First-principles data

We ran PBEsol on a neutral missing titanium atom (VTi) in tetragonal TiNbC2 [P4/mmm] (32-atom supercell, referenced to the pure elements) and found that its E_form is 6.9 eV.

We ran r2SCAN+rVV10 on triclinic SbOF3 [P-1] and found that its C24 is -1.4 GPa, its C25 is -14.3 GPa, its C26 is -6.7 GPa, its C34 is -1.9 GPa, its C35 is -25.0 GPa and its C36 is -4.9 GPa.